## Mg4In2Ga (space group Cmcm)
r2SCAN meta-GGA results
magnitude of the Ga quadrupole coupling constant: 35.4 MHz
Ga NQR frequency ν_NQR (highest line): 19.9 MHz

## SrZrPd6 (space group P4/mmm)
r2SCAN meta-GGA results
magnitude of the Zr quadrupole coupling constant: 1.33 MHz
Zr NQR frequency ν_NQR (highest line): 0.399 MHz

## Ir2In2B (space group Immm)
r2SCAN meta-GGA results
magnitude of the B quadrupole coupling constant: 2.67 MHz
B NQR frequency ν_NQR (highest line): 1.34 MHz

## Rb2MgHg2Se4 (space group C2/m)
r²SCAN+rVV10 results
magnitude of the Mg quadrupole coupling constant: 14.5 MHz
Mg NQR frequency ν_NQR (highest line): 4.34 MHz

## Ti2NbCu2Zn2 (space group C2/m)
r2SCAN meta-GGA results
magnitude of the Nb quadrupole coupling constant: 13.7 MHz
Nb NQR frequency ν_NQR (highest line): 2.12 MHz
electric field gradient (EFG) V_zz at copper nuclei: 2.08 ×10²¹ V/m²
Cu-site field-gradient asymmetry parameter: 0.54
magnitude of the Cu quadrupole coupling constant: 11.1 MHz
Cu NQR frequency ν_NQR (highest line): 5.79 MHz

## C6H11BrN2O (space group P-1)
r²SCAN+rVV10 results
magnitude of the Br quadrupole coupling constant: 14.5 MHz
Br NQR frequency ν_NQR (highest line): 8.20 MHz

## RbAsH2 (space group Pmmn)
r2SCAN meta-GGA results
magnitude of the As quadrupole coupling constant: 243 MHz
As NQR frequency ν_NQR (highest line): 129 MHz
electric field gradient (EFG) V_zz at hydrogen nuclei: 1.44 ×10²¹ V/m²
H-site field-gradient asymmetry parameter: 0.18
magnitude of the H quadrupole coupling constant: 0.100 MHz
H NQR frequency ν_NQR (highest line): 0.079 MHz

## irarsite (IrAsS) (space group P213)
r2SCAN meta-GGA results
magnitude of the S quadrupole coupling constant: 8.47 MHz
S NQR frequency ν_NQR (highest line): 4.23 MHz